DFT results

formula & space group & case & theory & remark & result \\
\hline
(10$\bar{1}$) Pb$_{2}$O$_{3}$ surface & P2$_{1}$/c, no. 14 & - & r2SCAN & - & γ$_{surf}$ 0.54 J/m2 \\
SrAgAu2Ge & Imm2 & - & r2SCAN & - & mass density 9.89 g/cc \\
beta1-Mg$_{3}$In & - & - & r2SCAN & - & smallest principal value of the phonon-limited resistivity tensor at 300 K 10.41 μΩ-cm \\
Ga$_{2}$NAs & P$\bar{4}$m2, no. 115 & - & HSE06 & - & computed lowest direct band-gap energy E$_{dir}$ 0.636 eV \\
Ga$_{2}$Se$_{5}$ & C2/m, no. 12 & Se vacancy, on the 4i (0.41, 0, 0.12) site & r²SCAN+rVV10 with HSE06 band edges & By its imaginary polar vibration the perfect crystal would distort at 0 K, and these numbers are for the undistorted form & transition level ε(+1/0) measured from the VBM 0.65 eV; transition level ε(+1/0) measured down from the CBM 1.21 eV; transition level ε(0/-1) measured from the VBM 0.94 eV; transition level ε(0/-1) measured down from the CBM 0.92 eV; transition level ε(-1/-2) measured from the VBM 1.40 eV; transition level ε(-1/-2) measured down from the CBM 0.46 eV \\
Mn$_{2}$Ge$_{2}$O$_{7}$ & C2/m, no. 12 & - & r²SCAN+U & - & valence-band separation E$_{v1}$ − E$_{v2}$ within the VBM spin channel 0.53 eV \\
Co$_{4}$NiIr$_{5}$ & P2/c, no. 13 & - & r2SCAN & - & V/N 12.7 Å3/atom \\
Pr$_{2}$O$_{2}$Te & I4/mmm, no. 139 & T = 300 K & r2SCAN & - & κ$_{L}$ along a 9.3 W/m·K; κ$_{L}$ along b 9.3 W/m·K; c-axis lattice thermal conductivity 3.4 W/m·K \\
ScAl$_{5}$ & Cmmm, no. 65 & - & r2SCAN & - & unscreened Drude plasma energy 5.85 eV; minimum unscreened ħω_p over polarizations 5.31 eV; lowest plasmon frequency 15.63 eV; plasmonic quality factor −ε$_{1}$/ε$_{2}$ at 633 nm 0.41; total solar absorptance of an opaque surface 28 %; luminous transmittance of a 10 nm thick film 10 % \\
3R-MoSe$_{2}$ & - & Se-on-Mo antisite & DD-RSH-CAM & - & transition level ε(+1/0) measured from the VBM 0.09 eV; transition level ε(+1/0) measured down from the CBM 1.28 eV; transition level ε(0/-1) measured from the VBM 0.59 eV; transition level ε(0/-1) measured down from the CBM 0.79 eV; transition level ε(-1/-2) measured from the VBM 1.32 eV; transition level ε(-1/-2) measured down from the CBM 0.05 eV \\
SrCaNi$_{8}$Sn$_{4}$ & I422, no. 97 & - & r2SCAN & - & electric field gradient (EFG) V$_{zz}$ at tin nuclei 11.0 ×10²¹ V/m²; EFG asymmetry (Sn) 0.62 \\
RbBaSrO$_{6}$I & R3, no. 146 & - & GW (G0W0@PBE) & - & computed band-gap energy 4.42 eV \\
Ti3Zn7 & C2/m & - & r2SCAN & - & N(E$_{F}$) 0.44 per eV per atom \\
La$_{2}$MnTiS$_{6}$ & P2$_{1}$/c, no. 14 & - & r²SCAN shifted to the HSE06 gap & - & computed absorption onset energy minus bandgap 0.16 eV; absorption threshold for vertical transitions at α = 10 μm⁻¹ 1.96 eV; direct absorption coefficient at 589 nm 18 per μm; η$_{max}$ of an ideal 0.5 μm thick solar cell (direct transitions only) 23.1 % \\
Li2SrSnBr6 & C2/c & - & r²SCAN+rVV10 & - & V/N 31.5 Å3/atom \\
La$_{3}$MnCo$_{8}$ & R3m, no. 160 & - & r2SCAN & - & net magnetic moment μ 0.00 μB/atom \\
K2LiCdCl5 & Cmc21 & - & r²SCAN+rVV10 & - & V/N 24.9 Å3/atom \\
rock-salt MgSe & Fm$\bar{3}$m, no. 225 & Li incorporated on the Mg sublattice & r²SCAN with HSE06 band edges & further charges may be stable & transition level ε(0/-1) measured from the VBM 0.29 eV; transition level ε(0/-1) measured down from the CBM 2.37 eV \\
Pa2Pu3ZrN6 & C2/m & - & r2SCAN & - & magnitude of the Pu spin magnetic moment with spin-orbit coupling 4.24 μB; net μ$_{spin}$ (SOC) 15.18 μB per formula unit \\
Sr4CaO5 & R-3m & - & the study of doping limits (r²SCAN+rVV10, against HSE06's band edges) & - & E$_{pin}$(p-type) − E$_{VBM}$ 0.11 eV; n-type dopability limit below the conduction-band minimum (CBM) -0.36 eV \\
CuMgP$_{2}$O$_{7}$ & P$\bar{1}$, no. 2 & - & r²SCAN+U & - & convex hull distance ΔE$_{hull}$ 0.0 meV per atom; mass density 3.69 g/cc \\
SrPd2Al2 & I4/mmm & - & r2SCAN & - & electric field gradient (EFG) V$_{zz}$ at strontium nuclei 3.67 ×10²¹ V/m²; EFG asymmetry (Sr) 0.00; Sr NQCC (absolute value) 27.1 MHz; frequency of the uppermost Sr NQR line 4.51 MHz; electric field gradient (EFG) V$_{zz}$ at palladium nuclei -2.83 ×10²¹ V/m²; EFG asymmetry (Pd) 0.00 \\
SrCuBi & P$\bar{6}$m2, no. 187 & - & PBEsol & without LO-TO splitting & highest phonon wavenumber at q = 0 (without LO–TO splitting) 177 cm-1 \\
Pb5STe4 & R-3m & +1.5% biaxial strain in the (11-20) plane & PBEsol & - & average electron effective mass 0.13 m_0 \\